Calculated properties

formula & symmetry & functional & volume per atom [Å3/atom] \\
\hline
Ba2Sn4Bi5 & C2/m & r2SCAN+rVV10 & 34.6 \\